Formula; Symmetry; Case; Method; Remark; Result
Ag₂GeSeTe₂; Cm; point defect Pb_Ge, sublattice concentration 1/6; LDA; doubtful: it includes the strain energy of another functional's geometry; substitutional energy 0.14 eV
Cd₃Na₂Br₈; C2/m; -; r2SCAN+rVV10; -; "rms atomic displacement of sodium per Cartesian direction at 0 K 0.077 Å; rms atomic displacement of cadmium per Cartesian direction at 0 K 0.049 Å; rms atomic displacement of bromine per Cartesian direction at 0 K 0.054 Å"
Ruddlesden-Popper Ni₂K₃F₇; -; -; r2SCAN+U; -; "EFG tensor eigenvalue V_zz for Ni -1.20 ×10²¹ V/m²; asymmetry parameter of the electric field gradient at Ni 0.00; absolute value of eQV_zz/h at the nickel nucleus 4.71 MHz; frequency of the uppermost Ni NQR line 2.36 MHz"
Sn₂NaSbBr₈; P2/m; -; r2SCAN+rVV10; -; "electron DOS effective mass 1.6 m_0; effective density of states at the conduction band edge at 300 K 5e+19 cm⁻³; energy distance from the lowest conduction band to the next 0.03 eV; hole mass 0.56 m_0; effective hole mass for density of states calculations 0.57 m_0; effective density of states in the valence band at 300 K 1.1e+19 cm⁻³"